DFT-r2SCAN run on PrMoO4Br (#2), (001) surface, outermost layer O, subsurface Br and Mo finished: out-of-plane displacement of outer oxygen atoms (positive away from the slab centre) = -0.19 Å
DFT-r2SCAN run on TiNiGe (#62), (001) surface, outermost layer Ni, subsurface Ge finished: out-of-plane displacement of outer nickel atoms (positive away from the slab centre) = -0.21 Å
DFT-r2SCAN run on Ba3Sn5 (#63), (001) surface, outermost layer a half-occupied layer of Ba, subsurface Sn finished: out-of-plane displacement of outer barium atoms (positive away from the slab centre) = -0.29 Å
DFT-r2SCAN run on Gd5Fe2B6 (#166), (0001) surface, outermost layer a half-occupied layer of Gd, subsurface 2 Gd finished: out-of-plane displacement of outer gadolinium atoms (positive away from the slab centre) = -0.21 Å
DFT-r2SCAN run on α-Sr2GeN2, (100) surface, outermost layer Ge, subsurface N finished: out-of-plane displacement of outer germanium atoms (positive away from the slab centre) = 0.15 Å
DFT-r2SCAN run on Ba4GaO (P21/m), (001) surface, ending in BaO over Ba finished: out-of-plane displacement of outer barium atoms (positive away from the slab centre) = 0.37 Å, out-of-plane displacement of outer oxygen atoms (positive away from the slab centre) = -0.08 Å
DFT-r2SCAN run on strontium hydroxide (#62), (100) surface, outermost layer H, subsurface H and O finished: out-of-plane displacement of outer hydrogen atoms (positive away from the slab centre) = 0.00 Å
DFT-r2SCAN run on CaRu2Ge2 (I4/mmm), (001) surface, ending in half a plane of Ca over Ge finished: out-of-plane displacement of outer calcium atoms (positive away from the slab centre) = -0.37 Å
DFT-r2SCAN run on beta1-Cu3Al, (100) surface, outermost layer a half-occupied layer of Cu, subsurface CuAl finished: out-of-plane displacement of outer copper atoms (positive away from the slab centre) = -0.27 Å
r2SCAN+rVV10 run on Ag2RuO2F4 (#12), (110) surface, outermost layer F, subsurface Ag finished: out-of-plane displacement of outer fluorine atoms (positive away from the slab centre) = -0.17 Å
r2SCAN+rVV10 run on gallium(II) sulfide (#166), (0001) surface, outermost layer S, subsurface Ga finished: out-of-plane displacement of outer sulfur atoms (positive away from the slab centre) = 0.00 Å
DFT-r2SCAN run on Zr2CuSb3 (P-4m2), (001) surface, ending in Sb over Zr finished: out-of-plane displacement of outer antimony atoms (positive away from the slab centre) = -0.11 Å
DFT-r2SCAN run on PdRhO2 (R-3m), (10-11) surface, ending in half a plane of Pd over O finished: out-of-plane displacement of outer palladium atoms (positive away from the slab centre) = -0.60 Å
DFT-r2SCAN run on Mg4PdAu3 (#166), (01-18) surface, outermost layer Mg4PdAu3, subsurface Mg4PdAu3 finished: out-of-plane displacement of outer gold atoms (positive away from the slab centre) = -0.09 Å, out-of-plane displacement of outer magnesium atoms (positive away from the slab centre) = 0.06 Å, out-of-plane displacement of outer palladium atoms (positive away from the slab centre) = -0.21 Å
r2SCAN+rVV10 run on Sr2As (#139), (001) surface, outermost layer Sr, subsurface As finished: out-of-plane displacement of outer strontium atoms (positive away from the slab centre) = -0.04 Å
DFT-r2SCAN run on Cu2O (I41/amd), (112) surface, ending in Cu over O finished: out-of-plane displacement of outer copper atoms (positive away from the slab centre) = -0.56 Å